K2TiSnCl8 in P2/m | r2SCAN+rVV10 | volume per atom 29 Å3/atom
SrSi(BO₃)₂ in R-3, #148 | DFT (r2SCAN) | 298 K rms displacement ⟨u_c²⟩^(1/2) of oxygen atoms 0.091 Å | root mean square atomic displacement (O, ⊥ c, 298 K) 0.068 Å
HoAlO3 in Pnma | DFT (r2SCAN) (remark: 4f moments left out) | net magnetic moment μ 0.0 Bohr magnetons per atom
Mg₂GeSe₄ in Fd-3m, #227 | DFT (r2SCAN) | wavenumber of the lowest-lying optical phonon at the Brillouin zone centre (negative if imaginary) 67.76 cm^-1
RbK₃Cr₂O₈ in P-3m1, #164 | DFT (r2SCAN) | volume per atom 19 Å3/atom
ordered ZnSe₀.₂₅S₀.₇₅ in R3m, #160, selenium monovacancy (VSe), in the growth limit that most favours this defect | r2SCAN with HSE06 band edges (remark: further charges may be stable) | E_form (E_F at midgap) 1.50 eV
CeMoN₃ in Pnma, #62 | DFT (r2SCAN) | 450 nm reflectance 43 % | 550 nm reflectance 44 % | 633 nm reflectance 44 % | 650 nm reflectance 44 %
Hf₂Ir in P4/mmm, #123 | MACE-MPA-0 (machine-learned potential) | wavenumber of the lowest-lying optical phonon at the Brillouin zone centre (negative if imaginary) 56.38 cm^-1